DFT results

According to r2SCAN+D3(BJ)-ATM, a neutral Ti-site vacancy (site 4 of 4) in Ti4NbAl11 (P4mm) (64-atom cell, from the pure elements) has an energy of formation of 2.14 eV.

At the r2SCAN+rVV10 shifted to the HSE06 gap level, C15H10F2N2O5 (Pc) shows a RI (long-wavelength limit) of 1.82, an electronic contribution to the dielectric constant of 3.30, a refractive index at 589 nm of 1.88, a birefringence Δn at long wavelengths of 0.488, a birefringence value (Δn) at λ = 589 nm of 0.562 and an Abbe no. of 15.

According to DFT-PBEsol, CaCd3 (Pm-3m) (remark: doubtful) has a dimensionless electron–phonon coupling λel-ph of 0.729 and an electronic mean free path at T = 300 K of 5.583 nm.

According to DFT-r2SCAN, Sr2AgZn4Al3 (P-4m2) has an energy width ΔE of the hyperbolic window of 0.00 eV and an average interband ε₂ between 800 and 2500 nm of 34.

At the DFT-PBEsol level, Sn-site Sb (site 1 of 2) in MoPd12Sn3 (P4/mmm) (1 in 6) shows a D(E) averaged from about 0.4 eV below to about 0.4 eV above EF of 0.572 states/eV per atom, a near-EF spin polarization of 11.11 %, a total magnetization of the cell of 1.834 Bohr magnetons and a maximum local spin moment of 0.656 Bohr magnetons.

At the r2SCAN+rVV10 level, LaY2Bi3 (P-3m1) shows a 5d orbital population per La atom (occupied states) of 2.0, a 4f orbital population per La atom (occupied states) of 0.2, a normalized first moment of the occupied La 4f projected density of states about EF of -1.37 eV, a 4d orbital population per Y atom (occupied states) of 1.9, a 6s orbital population per Bi atom (occupied states) of 1.6 and a normalized first moment of the occupied Bi 6s projected density of states about EF of -10.62 eV.

At the r2SCAN with HSE06 band edges level, Cd-site Pr in CdZn7Se8 (F-43m) (remark: further charges may be stable; 4f levels left out) shows a (0/+1) donor level above the valence band of 2.19 eV and a (0/+1) donor level below the conduction band of 0.02 eV.

According to Boltzmann equation in r2SCAN+rVV10, In7AlP8 (F-43m) has an anisotropy factor κ_lat(max)/κ_lat(min) at T = 300 K from the BTE with the r2SCAN meta-GGA of 1.00, a lattice thermal conductivity along the least conductive direction at 300 K (BTE, r2SCAN) of 35.25 W/m·K, a r2SCAN Boltzmann-equation mean phonon linewidth relative to frequency at 300 K of 0.40 % and a lattice thermal conductivity (κxx + κyy + κzz)/3 at 300 K (r2SCAN, BTE) of 35.25 W/m·K.

At the r2SCAN+rVV10 level, Y4BeI5 (C2/m) shows an imaginary dielectric function ε2 (interband only) at 0.5 eV of 11, an imaginary dielectric function ε2 (interband only) at 0.75 eV of 12, an imaginary dielectric function ε2 (interband only) at 1 eV of 5.5, an imaginary dielectric function ε2 (interband only) at 1.25 eV of 3.6, an imaginary dielectric function ε2 (interband only) at 1.5 eV of 2.8 and an imaginary dielectric function ε2 (interband only) at 2 eV of 4.7.

At the DFT-r2SCAN level, the (110) surface plane of cubic Laves phase HfZn2 (top layer half a plane of Zn, then HfZn) shows a sphere-integrated magnetic moment of the topmost hafnium atoms of 0.50 Bohr magnetons.

According to DFT-r2SCAN, the (101) surface plane of BaFeNiAs2 (I-4m2) (top layer As, then Fe) has a WF of 4.30 eV.

According to DFT-r2SCAN, Ti2Ge (P-62m) has an EPC constant λ of 0.23, a percentage of the electron-phonon coupling constant λ from the three lowest branches of 16 %, a superconducting transition temperature of 0.00 K, a Tc (anisotropic) of 0.00 K, a renormalized Sommerfeld coefficient γ0(1 + λep) of 4.5 mJ/(K² mol of formula units) and a N(EF) for both spins of 0.52 per eV per atom.

According to DFT-r2SCAN, ZrCu2 (Cmcm) has an imaginary dielectric function ε2 (interband only) at 0.5 eV of 49, an imaginary dielectric function ε2 (interband only) at 0.75 eV of 36, an imaginary dielectric function ε2 (interband only) at 1 eV of 34, an imaginary dielectric function ε2 (interband only) at 1.25 eV of 30, an imaginary dielectric function ε2 (interband only) at 1.5 eV of 28 and an imaginary dielectric function ε2 (interband only) at 2 eV of 26.

At the DFT-r2SCAN level, V5S8 (C2/m) shows a mass per unit volume of 3.76 g cm⁻³, an energy relative to competing phases of -21 meV per atom and an E_coh per atom of 4.81 eV atom⁻¹. Experiment gives V5S8 (C2/m) a density of 3.9 g/cm³ (single crystal, F2/m setting, measured density).

At the DFT-HSE06 level, BaTaSbO6 (P-31c) shows a computed smallest direct band-gap energy Eg,dir of 4.62 eV, a computed Eg (with SOC) of 4.60 eV and a computed SOC-corrected minimum direct gap of 4.60 eV.

At the DFT-r2SCAN level, K4PtP2S8 (P-1) shows a r2SCAN gap without SOC of 2.32 eV.